First-principles data

Formula & Symmetry & Method & Result \\
\hline
Zr3NiRh2Al3 & P-62m & r2SCAN & Zr 4d contribution to N(E_F) in states per eV per Zr atom 0.57; Ni 3d contribution to N(E_F) in states per eV per Ni atom 0.39; Rh 4d contribution to N(E_F) in states per eV per Rh atom 0.38; Al 3p contribution to N(E_F) in states per eV per Al atom 0.37 \\
Na3Pu3SnSe8 & R-3m & r2SCAN+rVV10 & Pu 6d contribution to N(E_F) in states per eV per Pu atom 0.073; Pu 5f contribution to N(E_F) in states per eV per Pu atom 1.84; Sn 5s contribution to N(E_F) in states per eV per Sn atom 0.19; Sn 5p contribution to N(E_F) in states per eV per Sn atom 0.012; Se 4p contribution to N(E_F) in states per eV per Se atom 0.048 \\
CaLaIr2Al & Imm2 & r2SCAN & Ca 3d contribution to N(E_F) in states per eV per Ca atom 0.17; La 5d contribution to N(E_F) in states per eV per La atom 0.66; La 4f contribution to N(E_F) in states per eV per La atom 0.080; Ir 5d contribution to N(E_F) in states per eV per Ir atom 0.36; Al 3p contribution to N(E_F) in states per eV per Al atom 0.51 \\
La2Au3Sb & Pmm2 & r2SCAN & La 5d contribution to N(E_F) in states per eV per La atom 0.75; La 4f contribution to N(E_F) in states per eV per La atom 0.085; Au 5d contribution to N(E_F) in states per eV per Au atom 0.043; Sb 5s contribution to N(E_F) in states per eV per Sb atom 0.020; Sb 5p contribution to N(E_F) in states per eV per Sb atom 0.15 \\
Ni4CoFeS8 & F-43m & r2SCAN & Ni 3d contribution to N(E_F) in states per eV per Ni atom 0.39; Co 3d contribution to N(E_F) in states per eV per Co atom 1.29; Fe 3d contribution to N(E_F) in states per eV per Fe atom 1.17; S 3p contribution to N(E_F) in states per eV per S atom 0.46 \\
Ni2PdPt & P4/mmm & r2SCAN & Ni 3d contribution to N(E_F) in states per eV per Ni atom 1.64; Pd 4d contribution to N(E_F) in states per eV per Pd atom 0.56; Pt 5d contribution to N(E_F) in states per eV per Pt atom 0.59 \\
YSi (yttrium monosilicide) & Pnma & r2SCAN & Y 4d contribution to N(E_F) in states per eV per Y atom 0.68; Si 3p contribution to N(E_F) in states per eV per Si atom 0.15 \\
ScCuSi & Pnma & r2SCAN & Sc 3d contribution to N(E_F) in states per eV per Sc atom 0.57; Cu 3d contribution to N(E_F) in states per eV per Cu atom 0.071; Si 3p contribution to N(E_F) in states per eV per Si atom 0.13 \\
BaGe2 (barium digermanide) & P-3m1 & r2SCAN & Ba 5d contribution to N(E_F) in states per eV per Ba atom 0.11; Ge 4s contribution to N(E_F) in states per eV per Ge atom 0.019; Ge 4p contribution to N(E_F) in states per eV per Ge atom 0.061 \\
Sc5Pt6Sn & Immm & r2SCAN & Sc 3d contribution to N(E_F) in states per eV per Sc atom 0.47; Pt 5d contribution to N(E_F) in states per eV per Pt atom 0.24; Sn 5s contribution to N(E_F) in states per eV per Sn atom 0.075; Sn 5p contribution to N(E_F) in states per eV per Sn atom 0.46 \\
Y7Rh2Pd2 & Imm2 & r2SCAN & Y 4d contribution to N(E_F) in states per eV per Y atom 0.92; Rh 4d contribution to N(E_F) in states per eV per Rh atom 0.25; Pd 4d contribution to N(E_F) in states per eV per Pd atom 0.12 \\
ScMo2Al & F-43m & r2SCAN & Sc 3d contribution to N(E_F) in states per eV per Sc atom 0.028; Mo 4d contribution to N(E_F) in states per eV per Mo atom 0.059; Al 3p contribution to N(E_F) in states per eV per Al atom 0.016 \\
LiYPb2 & P4/mmm & r2SCAN & Y 4d contribution to N(E_F) in states per eV per Y atom 0.62; Pb 6s contribution to N(E_F) in states per eV per Pb atom 0.046; Pb 6p contribution to N(E_F) in states per eV per Pb atom 0.35 \\
Sr8Bi5S & I-4 & r2SCAN+rVV10 & Sr 4d contribution to N(E_F) in states per eV per Sr atom 0.23; Bi 6s contribution to N(E_F) in states per eV per Bi atom 0.004; Bi 6p contribution to N(E_F) in states per eV per Bi atom 1.00; S 3p contribution to N(E_F) in states per eV per S atom 0.048 \\
Ge3AsTe6 & P21/m & r2SCAN+rVV10 & Ge 4s contribution to N(E_F) in states per eV per Ge atom 0.13; Ge 4p contribution to N(E_F) in states per eV per Ge atom 0.087; As 4s contribution to N(E_F) in states per eV per As atom 0.016; As 4p contribution to N(E_F) in states per eV per As atom 0.11; Te 5s contribution to N(E_F) in states per eV per Te atom 0.012; Te 5p contribution to N(E_F) in states per eV per Te atom 0.32 \\
La4SnSb2 & I-42d & r2SCAN+rVV10 & La 5d contribution to N(E_F) in states per eV per La atom 1.55; La 4f contribution to N(E_F) in states per eV per La atom 0.12; Sn 5s contribution to N(E_F) in states per eV per Sn atom 0.009; Sn 5p contribution to N(E_F) in states per eV per Sn atom 0.21; Sb 5s contribution to N(E_F) in states per eV per Sb atom 0.010; Sb 5p contribution to N(E_F) in states per eV per Sb atom 0.13 \\